Calculations on ordered Ta0.5Nb0.5Mo4 [P-1] with r2SCAN+SOC yield a formation energy per atom of -0.09 eV per atom.
Calculations on Ba2Pt6ZnB [R-3m] with r²SCAN yield a formation energy per atom of -0.67 eV per atom.